Simulation summary

crystal	symmetry	case	functional	remark	result
LuH2Cl	R-3m	-	r2SCAN+D3(BJ)	without LO-TO splitting	top zone-centre optical mode 1387 1/cm
Ca2PdSnO6	P21/c	-	r²SCAN	-	distance to the convex hull 35 meV/atom; cohesive energy (E_coh) 4.92 eV per atom; density ρ 5.60 g/cm3; formation energy per atom including spin-orbit coupling -2.061 eV per atom
CaV2O6	C2/m	H interstitial	DD-RSH-CAM	-	donor level (+/0) above E_v 2.82 eV; donor level (+/0) below E_c 3.58 eV
Rb2PtH6	Fm-3m	-	r²SCAN	-	phonon cutoff frequency 2131 1/cm; phonon band center 776 1/cm; Debye temperature Θ_D based on the mean phonon frequency ⟨ω⟩ 1488 K; largest frequency gap in the phonon band structure 816 1/cm; zero-point energy (ZPE) 144.3 meV/atom; mass-specific isochoric heat capacity at 298 K 0.311 J/(g K)
orthorhombic LaRh(001)/monoclinic lanthanum tantalate (100) interface	-	-	r2SCAN+rVV10	this method failed a lab check: work of separation	W_sep 1.57 J/m2
wolframite InTaO4	-	W-for-Ta substitution	DD-RSH-CAM	-	donor level (+/0) above E_v 4.41 eV; donor level (+/0) below E_c 2.10 eV; acceptor level (0/−) above E_v 5.06 eV; acceptor level (0/−) below E_c 1.45 eV; double acceptor level (−/2−) above E_v 6.25 eV; double acceptor level (−/2−) below E_c 0.25 eV
HfZrSb	I4/mmm	-	r²SCAN	-	free-carrier plasma frequency 3.93 eV; r.m.s. Fermi speed 4.84 ×10⁵ m/s; bulk resistivity × electron mean free path 16.1 ×10⁻¹⁶ Ω m²; minimum plasma energy ħω_p 2.96 eV; maximum plasma frequency 4.34 eV; resistivity scaling figure of merit ρλ for the best axis 13.6 ×10⁻¹⁶ Ω m²
high-pressure cubic PdF2	-	(111) surface plane, terminated by 3 F, with F beneath	r²SCAN	-	onset of empty surface states below the bulk CB edge 0.65 eV; isotropic surface stress f (tensile positive) 1.8 N/m